{"compound": "Ba₄In₂Se₅Te₂", "space_group": "P4/mbm", "system": "at 600 K", "method": "r²SCAN+rVV10", "frequency below which heat is carried (50%) [cm-1]": 29, "frequency below which heat is carried (90%) [cm-1]": 71}
{"compound": "AgH₆IrKRb", "space_group": "F4̄3m", "method": "MS1", "formation energy [eV/atom]": -0.07}